Formula	Symmetry	Theory	Remark	Volume of the unit cell [Å³]	Number of formula units Z
V2ZrHfSi4	#25	SevenNet-l3i5 (machine-learned potential)	doubtful: it relaxed to a cell whose proportions differ from the given one's by over 8%	125.8	1
TiScIn2O6	#87	DFT-PBE	-	244.1	2